Compound	Space group	Method	Remark	Magnetic moment [μB per formula unit]
FePtPd	P1	PBEsol	another spin order may be lower	3.77
MnPdPt2Ni2	No. 10	PBEsol	-	0.00
RbFeBr4	No. 123	HSE06	-	0.00
CoC4N2H4F2	No. 65	SOGGA11	not the ground state	3.00
Zr2FeZn3	No. 166	r2SCAN	-	0.00
SrLaCuGaO5	Cc	r2SCAN	-	0.00
GdSBr	No. 59	r2SCAN+rVV10	-	0.00
hexagonal CsVCl3	P63/mmc	LDA	other calculations of this phase find no net moment	2.61
spinel MgCo2O4	-	r2SCAN	-	0.00
Ga7RhO11F2	No. 12	r2SCAN+rVV10	-	0.00
Zr2CO2	C2/m	r2SCAN+rVV10	-	0.00
YAg4Al2	No. 139	r2SCAN	-	0.00
rock-salt ZrS	Fm-3m	r2SCAN+rVV10	-	0.00
CaCu2O3	No. 59	r2SCAN	-	0.00
HfPtGa	No. 190	r2SCAN	-	0.00
GaSbSe	P2/m	r2SCAN+rVV10	-	0.00
CrWCl6	R3	r2SCAN+U	-	4.0
CuMoO4	No. 2	r2SCAN+U	-	0.00
LuBiO4	Pbcm	HSE06+D3	-	0.00
MgPt3O6	C2/m	HSE06	-	0.00
kanonaite (MnAlSiO5)	-	r2SCAN+U	-	0.00
FeMoAl	No. 164	GAM	not the ground state	1.97
Sr5GeAs2	No. 55	r2SCAN	-	0.00
Ti3NiPd3	No. 12	r2SCAN	-	0.50